Task: estimate the LAK result for CdI2-type titanium dichloride (remark: it relaxed far from the starting structure; in its own antiferromagnetic order).
Answer: total spin moment per formula unit 0.00 μB

Q: What does r2SCANh give for ilmenite sodium bismuthate?
A: The total spin moment per formula unit is 0.00 μB.

Task: estimate the r2SCAN meta-GGA result for thallium cadmium telluride (Tl2Cd2Te3) (space group #36).
Answer: total spin moment per formula unit 0.00 μB

Task: estimate the r2SCAN meta-GGA result for 12442-type KCa2Fe4As4F2.
Answer: total spin moment per formula unit 0.00 μB

Task: estimate the DFT (PBEsol) result for magnesium zinc cobalt fluoride (Mg2ZnCoF8) (space group #2) (remark: another spin order may be lower).
Answer: total spin moment per formula unit 3.0 μB

Task: estimate the r2SCAN+rVV10 result for thallium barium niobium chloride (Tl2BaNbCl8) (space group #10).
Answer: total spin moment per formula unit 0.00 μB

Task: estimate the HSE06 hybrid DFT result for rubidium lutetium hafnium oxide (RbLuHfO4) (space group #11).
Answer: total spin moment per formula unit 0.00 μB

Q: What does r2SCAN meta-GGA give for lithium arsenide (Li2As) (space group #190)?
A: The total spin moment per formula unit is 0.00 μB.

Q: What does r2SCANh give for hexagonal perovskite Ba5Ta4O15?
A: The total spin moment per formula unit is 0.00 μB.

Q: What does DFT (PBEsol) give for Pd8Pt11Zn5 (space group P4/mmm)?
A: The total spin moment per formula unit is 0.00 μB.

Q: What does HSEsol give for potassium tin telluride (K2SnTe4) (space group #14)?
A: The total spin moment per formula unit is 0.00 μB.

Task: estimate the r2SCAN meta-GGA result for Na2BaSn (space group Fm-3m).
Answer: total spin moment per formula unit 0.00 μB

Task: estimate the r2SCAN meta-GGA result for Sc4Pd3 intermetallic (space group #139).
Answer: total spin moment per formula unit 0.00 μB

Q: What does r2SCAN+rVV10 give for CsCuF6 (space group R-3)?
A: The total spin moment per formula unit is 0.00 μB.

Task: estimate the r2SCAN meta-GGA result for LiTaOF4 (space group P1).
Answer: total spin moment per formula unit 0.00 μB

Q: What does r2SCAN+rVV10 give for cesium gallium arsenide (Cs5GaAs2) (space group #166)?
A: The total spin moment per formula unit is 0.41 μB.